Calculated properties

With r2SCAN+rVV10, we obtain for C₁₂H₆O₄S₂ in P2₁/c an energy above the hull (EAH) of 411 meV/atom, a cohesive energy (E_coh) of 5.25 eV atom⁻¹ and a density ρ of 1.82 g/cm^3. Calculations on Na(H₂)(SH) in Pmc2₁ with r2SCAN+rVV10 yield an energy above the hull (EAH) of 49 meV/atom, a cohesive energy (E_coh) of 2.69 eV atom⁻¹ and a density ρ of 1.03 g/cm^3. Calculations on Ca₂AlNbO₆ in C2/m with r2SCAN yield an energy above the hull (EAH) of 9 meV/atom, a cohesive energy (E_coh) of 6.40 eV atom⁻¹ and a density ρ of 4.43 g/cm^3. Calculations on C4H8CdF4MoN2O4 in P3221 with r2SCAN+rVV10 yield an energy above the hull (EAH) of 148 meV/atom, a cohesive energy (E_coh) of 4.49 eV atom⁻¹ and a density ρ of 2.88 g/cm^3. With r2SCAN, we obtain for NaPbIF2 in Cmcm an energy above the hull (EAH) of 0.0 meV/atom, a cohesive energy (E_coh) of 3.56 eV atom⁻¹, a density ρ of 5.86 g/cm^3 and a formation energy per atom including spin-orbit coupling of -2.110 eV atom⁻¹. Calculations on Na₆TiI₈ in R-3m with r2SCAN+U+rVV10 yield an energy above the hull (EAH) of 10 meV/atom, a density ρ of 3.91 g/cm^3 and a formation energy per atom including spin-orbit coupling of -1.356 eV atom⁻¹. With r2SCAN+rVV10, we obtain for LaHIBr in R3m an energy above the hull (EAH) of 3 meV/atom, a cohesive energy (E_coh) of 4.05 eV atom⁻¹, a density ρ of 5.20 g/cm^3 and a formation energy per atom including spin-orbit coupling of -1.666 eV atom⁻¹. With r2SCAN+rVV10, we obtain for Rb₂CaPbSb₂ in Ibam an energy above the hull (EAH) of 27 meV/atom, a cohesive energy (E_coh) of 2.77 eV atom⁻¹, a density ρ of 4.57 g/cm^3 and a formation energy per atom including spin-orbit coupling of -0.666 eV atom⁻¹. With r2SCAN+rVV10, we obtain for NaPtI₄ in C2/m an energy above the hull (EAH) of 85 meV/atom, a cohesive energy (E_coh) of 2.71 eV atom⁻¹, a density ρ of 6.02 g/cm^3 and a formation energy per atom including spin-orbit coupling of -0.505 eV atom⁻¹. With r2SCAN+rVV10, we obtain for C24H34O2S2 in P-1 an energy above the hull (EAH) of 101 meV/atom, a cohesive energy (E_coh) of 4.61 eV atom⁻¹ and a density ρ of 1.29 g/cm^3. Calculations on Cr₃B₇O₁₃F in F-43c with r2SCAN+U yield an energy above the hull (EAH) of 7 meV/atom and a density ρ of 3.46 g/cm^3. Calculations on BaFe₂CmO₅ in P4/mmm with r2SCAN+U yield an energy above the hull (EAH) of 17 meV/atom, a density ρ of 8.04 g/cm^3, a net magnetic moment of 0.00 μB per formula unit and a formation energy per atom including spin-orbit coupling of -2.500 eV atom⁻¹. Calculations on Tl₂HgTcCl₈ in P-1 with r2SCAN+rVV10 yield an energy above the hull (EAH) of 41 meV/atom, a cohesive energy (E_coh) of 2.98 eV atom⁻¹, a density ρ of 4.84 g/cm^3 and a formation energy per atom including spin-orbit coupling of -1.066 eV atom⁻¹. With r2SCAN+rVV10, we obtain for SbOBr in C2/m an energy above the hull (EAH) of 85 meV/atom, a cohesive energy (E_coh) of 3.42 eV atom⁻¹, a density ρ of 5.08 g/cm^3 and a formation energy per atom including spin-orbit coupling of -1.035 eV atom⁻¹. Calculations on BiCu(PO₄)₂ in P2₁/m with r2SCAN yield an energy above the hull (EAH) of 109 meV/atom, a cohesive energy (E_coh) of 4.74 eV atom⁻¹, a density ρ of 4.96 g/cm^3 and a formation energy per atom including spin-orbit coupling of -1.722 eV atom⁻¹. With r2SCAN+U+rVV10, we obtain for CuCr(NH3)4O4 in C2/c an energy above the hull (EAH) of 97 meV/atom and a density ρ of 2.26 g/cm^3. Calculations on Cm(NO3)(OH)2 in P21 with r2SCAN+rVV10 yield an energy above the hull (EAH) of 0.0 meV/atom, a cohesive energy (E_coh) of 4.69 eV atom⁻¹, a density ρ of 6.28 g/cm^3, a net magnetic moment of 0.00 μB per formula unit and a formation energy per atom including spin-orbit coupling of -1.589 eV atom⁻¹. Calculations on Rb₂VCl₅ in Fmm2 with r2SCAN+U+rVV10 yield an energy above the hull (EAH) of 69 meV/atom and a density ρ of 2.72 g/cm^3. With r2SCAN, we obtain for Ba₂Cu(BO₃)₂ in C2/m an energy above the hull (EAH) of 6 meV/atom, a cohesive energy (E_coh) of 5.99 eV atom⁻¹ and a density ρ of 5.04 g/cm^3. With r2SCAN+rVV10, we obtain for AgCrP2Se6 in C2 an energy above the hull (EAH) of 0.0 meV/atom, a cohesive energy (E_coh) of 3.38 eV atom⁻¹ and a density ρ of 4.96 g/cm^3. Calculations on K₂LiVSe₄ in Fddd with r2SCAN+rVV10 yield an energy above the hull (EAH) of 0.0 meV/atom, a cohesive energy (E_coh) of 3.62 eV atom⁻¹ and a density ρ of 3.36 g/cm^3. Calculations on C₁₁H₁₁BrN₂O₂S in P-1 with r2SCAN+rVV10 yield an energy above the hull (EAH) of 298 meV/atom, a cohesive energy (E_coh) of 4.78 eV atom⁻¹ and a density ρ of 1.74 g/cm^3. Calculations on Y₂Cr₃O₁₂ in P-1 with r2SCAN yield an energy above the hull (EAH) of 31 meV/atom, a cohesive energy (E_coh) of 5.56 eV atom⁻¹ and a density ρ of 3.99 g/cm^3. Calculations on CuHgF₄ in I4/mcm with r2SCAN+U yield an energy above the hull (EAH) of 0.0 meV/atom, a density ρ of 7.32 g/cm^3 and a formation energy per atom including spin-orbit coupling of -1.744 eV atom⁻¹.